DFT results

HSE06 gives CaTiN2 in P4/nmm a calculated E_gap of 1.95 eV. PBEsol+DMFT predicts that CoGaGe in P4/nmm has a calculated E_gap of 0.00 eV. HSE06 gives Rb2LiIrCl6 in P-3m1 a calculated E_gap of 3.45 eV. an optimally tuned hybrid with spin-orbit coupling gives rock-salt SrO in Fm-3m a calculated E_gap of 5.73 eV. Measurements on it find a band gap of 5.8 eV. LDA predicts that C7H9NO2Se in P1 has a calculated E_gap of 3.99 eV. HISS predicts that delafossite CuAlO2 in R-3m (+3% biaxial strain in the (10-10) plane, other dimensions held) has a calculated E_gap of 3.99 eV. r2SCAN gives Ni3In7 in Im-3m a calculated E_gap of 0.00 eV. MS-PBEl gives SnGe5Pb2 in R3m a calculated E_gap of 0.00 eV.